Au2In3 (space group P-3m1) was studied in LAK (remark: doubtful: it includes the strain energy of another functional's geometry), where its heat of formation equals -0.20 eV atom⁻¹.

Ir₂Ta₃ (space group P4/mmm) was studied in LDA (remark: doubtful: it includes the strain energy of another functional's geometry), where its heat of formation equals -0.44 eV atom⁻¹.

Within r²SCAN+rVV10, Be₂Cs₂S₃ (space group C2/c) is found to have a heat of formation of -1.32 eV atom⁻¹.

Experimentally, ZnS (F-43m) has a formation enthalpy of -202.9 kJ/mol (sphalerite, 298 K). Within revPBE+D3, zinc-blende ZnS is found to have a heat of formation of -0.80 eV atom⁻¹.

ordered Sr₀.₇₅Ca₀.₂₅O (space group Pm3̄m) was studied in WC, where its heat of formation equals -3.03 eV atom⁻¹.

Ir₃FeY₂P₄ (space group P4̄m2) was studied in r²SCAN, where its heat of formation equals -1.02 eV atom⁻¹.

Y₈O₃N (space group C222) was studied in PBEsol, where its heat of formation equals -1.82 eV atom⁻¹.

Within r²SCAN, In₃La₂Ba (space group P4/mmm) is found to have a heat of formation of -0.59 eV atom⁻¹.